Computed values

When trigonal In6PSb5 (P3m1) (fixed Ga6PSb5 cell) is calculated with sX-LDA, the theoretical band gap is 0.00 eV.